First-principles data

- monoclinic Li3NbO4 in P2/c, Nb_Li defect, Wyckoff position 2e at (0, 0.09, 0.25): DD-RSH-CAM donor level (+/0) above Ev 5.18 eV, donor level (+/0) below Ec 1.86 eV, acceptor level (0/-) above Ev 5.36 eV, acceptor level (0/-) below Ec 1.69 eV, double acceptor level (-/2-) above Ev 5.78 eV, double acceptor level (-/2-) below Ec 1.26 eV
- amorphous La2Hf2O7, Cl_O defect, arithmetic mean over sites: DFT-r2SCAN (remark: the same calculation in HSE06 failed its lab check; a learned potential made the glass) donor level (+/0) above Ev 3.76 eV, acceptor level (0/-) above Ev 3.88 eV, transition level (+/-) above Ev 3.82 eV